Ba$_6$Mg$_2$In in Fmmm
functional: r2SCAN
volume: 49.6 A^3/atom

Y3Au2In in P4/mmm
functional: r2SCAN
⟨q$_{Bader}$⟩(Y): 1.65 e
⟨q$_{Bader}$⟩(Au): -1.80 e
⟨q$_{Bader}$⟩(In): -1.35 e

Y5AgGa4 in P4/mmm
functional: r2SCAN
Ga 4p electron count per atom (filled states): 2.2
normalized first moment of the occupied Ga 4p projected density of states about E$_F$: -2.13 eV

Cu$_5$AgAl$_6$ in P2/m
functional: r2SCAN
hyperbolic bandwidth: 0.00 eV
avg. Im ε$_{inter}$ for λ from 800 to 2500 nm: 45

CaPtP in Pmc2$_1$, hole carriers
functional: r2SCAN + spin-orbit coupling
remark: The undoped crystal's own electrons and holes change the coefficient by 10 μV/K or more up to 10²⁰ per cm³ at 300 K, up to 10²⁰ at 600 K and up to 10²¹ at 900 K, and the second set's often at heavier doping and lower temperature too. Those values, of which some even have their sign reversed, hang on the overlap, and on giving electrons and holes the same relaxation time. r2SCAN can close a real gap. HSE06 gives these bands no gap
Seebeck coefficient S at T = 600 K and doping concentration 1e+18 cm⁻³: -33 μV/K
Seebeck coefficient S at T = 600 K and doping concentration 1e+19 cm⁻³: -31 μV/K
Seebeck coefficient S at T = 600 K and doping concentration 1e+20 cm⁻³: -8 μV/K
Seebeck coefficient S at T = 600 K and doping concentration 1e+21 cm⁻³: 40 μV/K

Y4TeS2 in R-3m
functional: r2SCAN+rVV10
first-neighbor distance r(Y–S): 2.71 Å
first-neighbor distance r(Y–Te): 3.09 Å

AgCr(SeO$_3$)$_2$ in Pna2$_1$
functional: r2SCAN+U
ΔE$_f$: -1.22 eV per atom

Cs$_3$AcBi$_2$O$_6$ in P$\bar{3}$m1
functional: HSE06
calculated E$_{gap}$: 3.94 eV

HfPdCuIn in F-43m
functional: r2SCAN
volume: 16.8 A^3/atom

Pt2CuZn in I4/mmm
functional: r2SCAN
first-neighbor distance r(Pt–Cu): 2.64 Å
first-neighbor distance r(Pt–Zn): 2.64 Å

SrAlBi in Pnma
functional: r2SCAN+rVV10
intensity reflection coefficient at 450 nm: 50 %
intensity reflection coefficient at 550 nm: 50 %
intensity reflection coefficient at 633 nm: 47 %
intensity reflection coefficient at 650 nm: 47 %

WRh3 in P63/mmc, (10-11) surface, 15.9 Å film
functional: GAM
remark: doubtful: it includes the strain energy of another functional's geometry
surface formation energy: 3.03 J/m²

Fr$_3$Br$_2$F in Cmcm
functional: r2SCAN+rVV10
ΔE$_f$: -2.22 eV per atom

RbP$_7$ in Pbcm
functional: r2SCAN+rVV10
calculated E$_g$^dir: 1.42 eV

B$_{12}$Co$_{88}$ metallic glass
functional: r2SCAN
remark: a learned potential made the glass
volumetric mass density: 8.59 g/cm³

Mn$_2$GeCl$_6$ in C2/m
functional: r2SCAN+U+rVV10 shifted to the HSE06 gap
principal refractive index at 589 nm (5° from a): 1.99
refractive index n$_b$ at 589 nm: 2.09
n(589 nm) nearly ⊥ ab: 2.10

ZrIrSi in Pnma
functional: PBEsol + spin-orbit coupling
Δ$_{SC}$: 0.34 meV
relative width of the superconducting gap distribution: 28 %
London length λ$_L$: 91 nm
coherence length in the superconducting state: 110 nm
Sommerfeld constant γ including the electron-phonon factor (1 + λ): 6.5 mJ/(K² mol of formula units)
total DOS at the Fermi level (both spins): 0.59 per eV per atom

BaFe(AsO4)2 in C2/m
functional: r2SCAN+U
net spin moment: 0.00 μB per atom

Fm$\bar{3}$m RbBr (100) on top of P2$_1$/m Zn$_3$Mo$_2$O$_9$ (101)
functional: r2SCAN+rVV10
work of separation W$_{sep}$: 0.379 J/m²
shortest interfacial contact distance: 2.48 Å
interface dipole: -1.04 eV

TbPdAs in P6$_3$mc
functional: r2SCAN
ΔE$_f$: -1.32 eV per atom

CaAu2Ga2 in I4/mmm
functional: r2SCAN
remark: metallic, and in good metals electrons carry most of the heat
Pugh's ratio B/G: 4.77
longitudinal wave speed c$_L$: 3.34 km s⁻¹
transverse elastic wave velocity v$_t$: 1.35 km s⁻¹
Debye sound velocity v$_D$: 1.53 km s⁻¹
Debye temperature (Θ$_D$): 166 K
minimum lattice thermal conductivity: 0.45 W/mK

Sr$_4$BiSe$_2$I in P2/m
functional: r2SCAN+rVV10
conduction-band effective mass: 0.36 mₑ

Zr$_2$Ni$_2$Rh$_4$B in I4/mmm
functional: r2SCAN
unscreened Drude plasma frequency ħω_p: 3.24 eV
minimum unscreened plasma energy over polarizations: 2.78 eV
first (lowest) plasmon energy: 11.67 eV
solar absorptance of an opaque sample: 45 %
visible light transmittance of a 10 nm film: 14 %
hyperbolic bandwidth: 0.00 eV

a-O$_{0.6364}$Zr$_{0.1818}$Al$_{0.1818}$, substitutional Nb on the Al site (NbAl), arithmetic mean over sites
functional: HSE06
remark: this method missed its lab check; a learned potential made the glass
ε$_{vert}$(0→+1) − E$_{VBM}$: 2.91 eV
vertical charge transition level below the CBM, charge 0 to +1: 2.33 eV
ε$_{vert}$(-1→0) − E$_{VBM}$: 3.39 eV
vertical charge transition level below the CBM, charge -1 to 0: 1.94 eV

Y2Ti2O5Se2 in I4/mmm, at 600 K
functional: r2SCAN
cubic anharmonic force as a percentage of the harmonic force at classical thermal displacements: 23
four-phonon percentage of the total scattering rate of heat-carrying phonons: 15
tunnelling contribution as a percentage of thermal conductivity: 20

ZrZn3 in Pm-3m, (211) surface
functional: r2SCAN
work function: 3.69 eV

Ra3Al2Ge2 in Immm
functional: r2SCAN
real part of the dielectric constant at a wavelength of 633 nm: 7.6
imaginary permittivity ε″ at 633 nm: 16

MgNbPt$_2$ in P4/mmm
functional: PBEsol
volume: 15.6 A^3/atom

Ca$_2$PtIn$_3$ in P6$_3$/mmc
functional: r2SCAN
magnitude of C$_Q$(In): 185 MHz
highest In NQR frequency: 30.6 MHz

Sc$_2$SbS in C2/m
functional: r2SCAN+SOC
volume: 21.3 A^3/atom

Y6SnTe2Se3 in C2/m
functional: r2SCAN+rVV10
first-neighbor distance r(Y–Se): 2.86 Å
first-neighbor distance r(Y–Sn): 3.00 Å
first-neighbor distance r(Y–Te): 3.10 Å

CuAu-type NbIr
functional: r2SCAN
ΔE$_f$: -0.59 eV per atom